Simulation summary

| compound | symmetry | system | theory | result |
|---|---|---|---|---|
| CrSeS | P6_3mc, no. 186 | - | r2SCAN+rVV10 | first-order pressure coefficient of the electronic gap -82.2 meV/GPa; theoretical dE_g/d ln V 2.57 eV; theoretical direct-gap volume deformation potential aV 0.61 eV; relative change in magnetic moment per unit volumetric strain, (dM/M)/(dV/V) 0.68; bulk modulus −V(∂P/∂V) 31.3 GPa |
| MgS | R3m | at 300 K | r2SCAN | phonon frequency below which 50% of the heat is carried for a grain size of 100 nm 118 cm⁻¹; phonon frequency below which 90% of the heat is carried for a grain size of 100 nm 215 cm⁻¹ |
| RuSi (ruthenium monosilicide) | Immm, no. 71 | - | r2SCAN | unscreened Drude plasma energy 4.19 eV; unscreened plasma energy (minimum over polarisation directions) 2.35 eV; opaque-surface solar absorptance α_sol 52 %; absorptive part ε2 of the interband dielectric function averaged from 800 to 2500 nm 13 |
| GdCuZn2 | Cmcm, no. 63 | - | r2SCAN | magnetisation μ0M 1.26 T; spin polarization P at the Fermi energy 17 % |
| Hf2MoO6 | P-1, no. 2 | - | r2SCAN+U | Pugh ratio (K/G) 2.09; vl 6.58 km s⁻¹; transverse speed of sound 3.56 km s⁻¹; mean sound velocity vm 3.97 km s⁻¹; Debye characteristic temperature 529 K; minimum lattice contribution to the thermal conductivity 1.5 W m⁻¹ K⁻¹ |
| ordered Bi2Te1.5S1.5 | R3m, no. 160 | - | HSE06+D3 | mean atomic volume 28.3 Å3/atom |
| Zn3(AsO4)2 (zinc arsenate) | P2_1/c, no. 14 | at 300 K | r2SCAN | phonon frequency below which 50% of the heat is carried for a grain size of 100 nm 59 cm⁻¹; phonon frequency below which 90% of the heat is carried for a grain size of 100 nm 277 cm⁻¹ |
| Ba15SrThSn15O48 | P1, no. 1 | - | B3LYP | heat of formation -2.35 eV per atom |